First-principles data

Compound; Space group; Case; experiment; Method; Remark; Result
MnTaS4; Pmn2_1, no. 31; -; -; r2SCAN+rVV10; -; "energy above hull 32 meV/atom; cohesive energy 5.00 eV/atom; states at Fermi level 0.31 per eV per atom; unenhanced Sommerfeld coefficient 4.38 mJ/(mol K²); density 5.26 g/cm³; formation energy with spin-orbit coupling -0.977 eV/atom"
Sc5Mg4Co2; Pbam, no. 55; -; -; r2SCAN; -; "energy above hull 83 meV/atom; cohesive energy 3.41 eV/atom; states at Fermi level 0.76 per eV per atom; unenhanced Sommerfeld coefficient 19.7 mJ/(mol K²); density 3.24 g/cm³"
A15 Nb3Si; Pm-3n, no. 223; -; Sommerfeld coefficient 24 mJ/(mol K²) (A15); PBEsol+DMFT; -; electronic heat capacity coefficient γ 13.040 mJ/(mol K²)
Sc2Ir6B; Fm-3m; -; -; r2SCAN; -; "energy above hull 0.0 meV/atom; cohesive energy 7.16 eV/atom; states at Fermi level 0.39 per eV per atom; unenhanced Sommerfeld coefficient 8.19 mJ/(mol K²); density 16.2 g/cm³; formation energy with spin-orbit coupling -0.799 eV/atom"
hexagonal YMnO3; P6_3cm, no. 185; -; -; a learned potential, quasi-harmonic to first order, at constant pressure, without any electrons' part, on a structure that the potential relaxed and DFT didn't; -; heat capacity at constant pressure at 300 K by a learned potential 98.5 J/(mol K)
NiZnBi; P2_1/m, no. 11; -; -; r2SCAN; -; "energy above hull 134 meV/atom; cohesive energy 2.84 eV/atom; states at Fermi level 0.32 per eV per atom; unenhanced Sommerfeld coefficient 2.28 mJ/(mol K²); density 10.2 g/cm³; formation energy with spin-orbit coupling 0.004 eV/atom"
CoPt4Ni3; I4/mmm, no. 139; under an applied pressure of 4.5 GPa; -; PBEsol+DMFT; -; electronic heat capacity coefficient γ 66.016 mJ/(mol K²)
amorphous Hf46Si39La15 oxide; -; -; -; r2SCAN+rVV10; a learned potential made the glass; "vibrational entropy at 300 K 2.24 k_B per atom; zero-point energy 80.1 meV/atom"
amorphous Zr0.65W0.14Cu0.12Si0.09; -; -; -; r2SCAN; a learned potential made the glass; "states at Fermi level 0.89 per eV per atom; bare Sommerfeld coefficient 2.5 ×10⁻⁴ k_B/K per atom"
fluorite-type CoSi2; Fm-3m; -; linear thermal expansion coefficient 10.14 10⁻⁶/K, heat capacity 65.47 J/(mol K) (298.15 K), standard entropy 15.3 cal/(mol K) (CaF2 type, 298 K); PBEsol; -; "mean linear thermal expansion coefficient at 300 K 8.091 10⁻⁶/K; mean Grüneisen parameter at 300 K 1.679; heat capacity at constant pressure at 300 K 64.62 J/(mol K); entropy at 298.15 K 60.78 J/(mol K)"
orthorhombic perovskite HoGaO3; -; -; -; r2SCAN; -; "isochoric heat capacity (50 K) 14.5 J/(mol K); isochoric heat capacity (100 K) 39.0 J/(mol K); isochoric heat capacity (200 K) 77.5 J/(mol K); isochoric heat capacity (298 K) 97.5 J/(mol K); isochoric heat capacity (600 K) 116.5 J/(mol K); isochoric heat capacity (1000 K) 121.5 J/(mol K)"
La2Pt2O5; P4_2/m, no. 84; -; -; r2SCAN; -; "isochoric heat capacity (50 K) 40.5 J/(mol K); isochoric heat capacity (100 K) 87.3 J/(mol K); isochoric heat capacity (200 K) 150.3 J/(mol K); isochoric heat capacity (298 K) 181.8 J/(mol K); isochoric heat capacity (600 K) 212.4 J/(mol K); isochoric heat capacity (1000 K) 219.6 J/(mol K)"